First-principles data

Compound, Space group, Case, Functional, Remark, Result
rhombohedral NaAg2InCl6, R3, -, N12, -, average electronic part of the relative permittivity 3.409; long-wavelength index of refraction (isotropic average) 1.847
rhombohedral Ga2Al2N3P, R3m, ε_biax = +0.5% in the (0001) plane, DFT (PBEsol), -, calculated energy band gap 0.00 eV
tetragonal BaGdNiFeO5, P4mm, -, r²SCAN+U, -, in-plane (ab) hole effective mass 0.73 m_e; mh* along c 37 m_e
hexagonal Hf4ZnC2Sb, P-6m2, -, r2SCAN meta-GGA, -, volume per atom 16.8 Å^3/atom
BaSr2Zn, P4mm, -, r2SCAN meta-GGA, -, Vzz(Ba) -2.06 ×10²¹ V/m²; Ba-site field-gradient asymmetry parameter 0.00; magnitude of the Ba quadrupole coupling constant 11.8 MHz; maximum barium nuclear quadrupole resonance (NQR) frequency 5.88 MHz; Vzz(Zn) 0.71 ×10²¹ V/m²; Zn-site field-gradient asymmetry parameter 0.00
rhombohedral La6MoO12, R-3, at a temperature of 600 K, r2SCAN meta-GGA, -, median free path of the heat carriers 19 nm; median group velocity of heat-carrying phonons 2.7 km s⁻¹; median relaxation time of heat-carrying phonons 5.3 ps
tetragonal Mg2SiTe4, I-42m, -, r2SCAN meta-GGA, doubtful, hole eff. mass (directional harmonic avg.) 0.973 m_e
Mg3Hf2ZrIr3Al3, Imm2, -, r²SCAN+D3(BJ)-ATM, -, ΔHf -0.73 eV/atom
rhombohedral MnPdTe6, R-3, -, r²SCAN+rVV10, -, magnitude of the spin contribution to the manganese magnetic moment in the presence of SOC 3.19 μB; spin contribution to the total magnetic moment with SOC 2.61 μB per formula unit
cubic NbVMoRu, F-43m, -, r2SCAN meta-GGA, -, "abs. cross section per particle volume (small sphere in water, 400–700 nm) 8.1 μm²/μm³; abs. cross section per particle volume (small sphere in water, 700–1350 nm) 2.4 μm²/μm³"
Ba3Sr3Mg2, Immm, -, r2SCAN meta-GGA, -, cohesive energy of the solid 1.88 eV/atom; theoretical density 2.97 g cm⁻³
trigonal ZnMn2O6, P-31m, at a temperature of 300 K, r²SCAN+U, "metallic, and in good metals electrons carry most of the heat; the lattice part leaves out scattering by electrons, so may be too high", lattice thermal conductivity (κl) along [100] 8.5 W/m-K; lattice contribution to the b-axis thermal conductivity 8.5 W/m-K; lattice part of the thermal conductivity along c 3.8 W/m-K
monoclinic RbKAgCl3, P2_1/m, -, r²SCAN+rVV10, -, formation energy relative to the convex hull 47 meV atom⁻¹; cohesive energy of the solid 3.18 eV/atom; theoretical density 3.03 g cm⁻³
Ca2MoO4, Pbca, -, r²SCAN+U, -, mean onsite force constant of the calcium atoms 135 N/m; mean onsite force constant of the molybdenum atoms 432 N/m; mean onsite force constant of the oxygen atoms 176 N/m
monoclinic KMoSbO5, P2_1/c, -, r2SCAN meta-GGA, -, volume per atom 17.8 Å^3/atom
hexagonal BiTeF, P6_3mc, -, optB88-vdW, without LO-TO splitting, highest Γ-point phonon frequency 210 cm^-1